- cubic perovskite sodium tantalum oxide: LDA unit cell volume (Z = 1) 59.35 Å³
- Mg2O3Zn (P3m1, no. 156): PET-OMat-S (machine-learned potential) unit cell volume (Z = 2) 147.3 Å³
- AgSScSe (R3m, no. 160): GGA-PBEsol unit cell volume (hexagonal axes) 258.0 Å³, number of atoms in the cell 12
- Ba2CaF14FeV2 (C2/c, no. 15): r2SCAN+U unit cell volume (80 atoms) 1101 Å³
- Al2GaIn3Mn6 (Cm, no. 8): MACE-MPA-0 (machine-learned potential) (remark: doubtful: it relaxed to a cell whose proportions differ from the given one's by over 8%) unit cell volume (24 atoms) 371.9 Å³
- Cs2F7Nb (C2/c, no. 15): r²SCAN unit cell volume 749.2 Å³, number of atoms in the cell 40, volume per atom 18.73 Å³
- SiYZn2 (Amm2, no. 38): r2SCAN+SOC unit cell volume 286.2 Å³, number of formula units Z 4
- Cr7HfLu (R-3m, no. 166): GGA-PBE unit cell volume (hexagonal axes) 782.5 Å³, number of formula units Z 6
- BaTi2N3 (Immm): TM unit cell volume (12 atoms) 160.2 Å³
- Cl8IPa2 (C2/m, no. 12): r2SCAN+rVV10 unit cell volume 772.6 Å³, number of formula units Z 2, volume per atom 35.12 Å³
- BaGeF6 (barium hexafluorogermanate) (R-3, no. 148): optPBE-vdW unit cell volume (hexagonal axes) 372.3 Å³, number of atoms in the cell 24
- Hf3W2 (R-3m, no. 166): PET-OMAD-S (machine-learned potential) unit cell volume (hexagonal axes, Z = 3) 282.2 Å³
- C2NbZr (P-3m1, no. 164): r2SCAN+SOC unit cell volume 145.3 Å³, number of formula units Z 3, volume per atom 12.11 Å³
- Cs2HgCl4 (Pnma): revPBE unit cell volume (28 atoms) 1242 Å³
- Ga2Sn (P63/mmc): SevenNet-l3i5 (machine-learned potential) unit cell volume (6 atoms) 134.7 Å³, volume per atom 22.45 Å³
- Li4MoO5 (P-1, no. 2): HSE06 unit cell volume 176.4 Å³, number of formula units Z 2